Computed values

Within PBE, Rh3Ti with 5% V substituted for Ti is found to have an anti-phase boundary (APB) energy on the primary slip plane of 315 mJ/m², an APB energy on the cross-slip plane of 303 mJ/m² and a relative change in unit-cell parameter caused by the solute of -0.250 %.